DFT results

At the GGA-PBEsol level, TiWO₅ in C2/c, #15 shows a density of 5.020 g/cm³, a mean distance to the nearest neighbour of 1.834 Å, a lattice constant a of 7.718 Å, a lattice constant b of 8.122 Å, a lattice constant c of 7.416 Å and a β of the conventional cell of 117.5 °.
At the HSE level, Rb₃KCu₂As₂ in Pm, #6 shows a density of 3.860 g/cm³, a mean distance to the nearest neighbour of 2.926 Å, a lattice constant a of 6.367 Å, a lattice constant b of 6.124 Å, a lattice constant c of 6.622 Å and a β of the conventional cell of 107.5 °.